DFT results

Calculations on Ca(SCN)2·2H2O (space group Pnma, #62) with r²SCAN+rVV10 yield an electric field gradient Vzz at Ca of -2.58 ×10²¹ V/m², a η of the EFG at Ca of 0.65, an absolute value of the nuclear quadrupole coupling constant of calcium of 2.54 MHz, a highest zero-field quadrupole resonance frequency of the Ca nuclei of 0.520 MHz, an electric field gradient Vzz at O of -13.6 ×10²¹ V/m² and a η of the EFG at O of 0.80.
Calculations on Ca4Cd2SbAsBi2 (space group Cm, #8) (lattice parameters set to Ca4Zn2SbAsBi2 values) with PET-MAD-S 1.6 (machine-learned potential) yield a lowest optical phonon frequency at Γ (imaginary shown as negative) of 44.44 cm⁻¹.
With DFT-r2SCAN, we obtain for 2H-CuAlO2 (space group P6_3/mmc, #194) ([1-100] axis strained uniaxially by -3%) a mean transverse normal strain of 0.542 %.
Calculations on Cs2SeI4 (space group I4/mmm) (+1.5% biaxial strain in the (001) plane) with DFT (LDA) yield an energy difference ΔE with respect to the unstrained lattice of 0.946 meV atom⁻¹ and an average in-plane stress (σxx + σyy)/2 (tensile > 0) of 0.242 GPa.
With DFT-r2SCAN, we obtain for LaSeF (space group P-6m2, #187) a position of the strongest Raman peak of 129 cm⁻¹, a percentage of the total Raman spectral area in the strongest line of 97, a Raman efficiency of the strongest peak of 400 ×10⁻⁹ per cm per sr, a summed Raman efficiency ΣS_i (all peaks) of 410 ×10⁻⁹ per cm per sr and an average electronic dielectric constant of 5.81.
Calculations on LaAg2In (space group Fm-3m, #225) with HISS yield a N(E) within ~0.4 eV of EF of 0.334 states/eV per atom.
Calculations on Na3AmCl6 (space group R3, #146) with r²SCAN+rVV10 yield a hull distance of 31 meV atom⁻¹, a cohesive energy of 3.61 eV atom⁻¹, a density of 3.34 g/cm³ and a heat of formation with spin-orbit effects included of -2.228 eV atom⁻¹.
With HSE06+SOC, we obtain for p-type carriers in AgC6F5 (space group Cmcm, #63) a thermoelectric power at 600 K and a carrier density of 1e+18 cm⁻³ of 624 μV/K, a thermoelectric power at 600 K and a carrier density of 1e+19 cm⁻³ of 426 μV/K, a thermoelectric power at 600 K and a carrier density of 1e+20 cm⁻³ of 233 μV/K and a thermoelectric power at 600 K and a carrier density of 1e+21 cm⁻³ of 62 μV/K.
With r²SCAN+rVV10, we obtain for orthorhombic lanthanum lutetium oxide (001) on fcc nickel (110) (remark: this method missed its lab check) a clamped-ion relative permittivity of the film in the thickness direction of 4.51.
With DFT-r2SCAN, we obtain for Ba4CuO5 (space group I4/m, #87) a V/N of 18.6 Å³/atom.
With r²SCAN+U, we obtain for BaSr7Mn3Ti5O24 (space group Cm, #8) an occupation n_5p per Ba atom of 5.9, a centroid of the occupied Ba 5p PDOS (E_VBM = 0) of -10.07 eV, an occupation n_3d per Mn atom of 4.8, a centroid of the occupied Mn 3d PDOS (E_VBM = 0) of -4.25 eV, an occupation n_3d per Ti atom of 1.9 and a centroid of the occupied Ti 3d PDOS (E_VBM = 0) of -3.40 eV.
With r²SCAN+rVV10, we obtain for cubic iron (110) on rhombohedral indium borate (10-11) a shortest distance across the interface of 1.96 Å and a potential step due to the interface dipole of 0.63 eV.
Calculations on SrMg2Se3 (space group Immm, #71) (lattice parameters set to CaMg2Se3 values) with SG4 yield a static relative permittivity of 18.2.
With DFT-PBEsol, we obtain for a thin (11-20)-oriented layer of PdNi (about 8 Å thick, with ruthenium in place of the outermost palladium) a N(E) within ~0.2 eV of EF of 1.646 states/eV per atom, a spin polarisation of the electronic states near the Fermi level of -38.72 % and a largest single-site spin moment (m_max) of 1.023 μB.
With DFT-r2SCAN, we obtain for Pd7As2Te (space group I4/mmm, #139) a reflectivity (450 nm) of 42 %, a reflectivity (550 nm) of 49 %, a reflectivity (633 nm) of 55 % and a reflectivity (650 nm) of 56 %.
Calculations on KCoTaS3 (space group P2_1/m, #11) with DFT-r2SCAN yield a μ_Co of 1.47 μB and a μ_Ta of -0.19 μB.